First-principles data

Compound & Space group & Method & Result \\
\hline
orthorhombic LuSCl & Pmmn, orthorhombic & r²SCAN+rVV10 & effective mass of electrons in the layer plane 0.67 m_e; m*$_{DOS}$ (electrons) 0.88 m_e; effective DOS N$_c$ (T = 300 K) 2.1e+19 cm⁻³; splitting between the lowest and second-lowest conduction bands 0.08 eV; effective hole mass 0.85 m_e; in-plane hole effective mass m*$_h$,∥ 0.57 m_e \\
Bi2RhS4Cl & C2/m & r²SCAN+rVV10 & effective mass of electrons in the layer plane 0.34 m_e; m*$_{DOS}$ (electrons) 0.36 m_e; effective DOS N$_c$ (T = 300 K) 5.5e+18 cm⁻³; splitting between the lowest and second-lowest conduction bands 0.62 eV; effective hole mass 0.84 m_e; in-plane hole effective mass m*$_h$,∥ 0.66 m_e \\
monoclinic KTlO & C2/m, monoclinic & r²SCAN & effective mass of electrons in the layer plane 0.47 m_e; m*$_{DOS}$ (electrons) 0.68 m_e; effective DOS N$_c$ (T = 300 K) 1.4e+19 cm⁻³; splitting between the lowest and second-lowest conduction bands 1.44 eV; effective hole mass 1.7 m_e; in-plane hole effective mass m*$_h$,∥ 1.9 m_e \\
monoclinic Mn$_5$SnCl$_{12}$ & C2/m, monoclinic & r²SCAN+U+rVV10 & effective mass of electrons in the layer plane 1.4 m_e; m*$_{DOS}$ (electrons) 3.8 m_e; effective DOS N$_c$ (T = 300 K) 1.8e+20 cm⁻³; energy separation to the next conduction band of the same spin 0.00 eV; energy offset to the CBM of the other spin channel 0.27 eV; effective hole mass 7.7 m_e \\
monoclinic Mg$_2$VCl$_6$ & C2/m, monoclinic & r²SCAN+U+rVV10 & effective mass of electrons in the layer plane 4.1 m_e; m*$_{DOS}$ (electrons) 14 m_e; effective DOS N$_c$ (T = 300 K) 1.3e+21 cm⁻³; energy separation to the next conduction band of the same spin 0.00 eV; effective hole mass 20 m_e; in-plane hole effective mass m*$_h$,∥ 14 m_e \\
monoclinic NaZrBr$_4$ & P2/m, monoclinic & r²SCAN+rVV10 & effective mass of electrons in the layer plane 2.1 m_e; m*$_{DOS}$ (electrons) 4.2 m_e; effective DOS N$_c$ (T = 300 K) 2.1e+20 cm⁻³; energy separation to the next conduction band of the same spin 0.03 eV; effective hole mass 1.3 m_e; in-plane hole effective mass m*$_h$,∥ 0.86 m_e \\
CoSeO3·H2O & P21/c & r²SCAN+U+rVV10 & effective mass of electrons in the layer plane 30 m_e; m*$_{DOS}$ (electrons) 22 m_e; effective DOS N$_c$ (T = 300 K) 2.6e+21 cm⁻³; energy separation to the next conduction band of the same spin 0.00 eV; effective hole mass 3.9 m_e; in-plane hole effective mass m*$_h$,∥ 2.7 m_e \\
monoclinic MgV$_2$Br$_6$ & C2/m, monoclinic & r²SCAN+U+rVV10 & effective mass of electrons in the layer plane 2.6 m_e; m*$_{DOS}$ (electrons) 5.1 m_e; effective DOS N$_c$ (T = 300 K) 2.9e+20 cm⁻³; energy separation to the next conduction band of the same spin 0.02 eV; effective hole mass 6.9 m_e; in-plane hole effective mass m*$_h$,∥ 6.4 m_e \\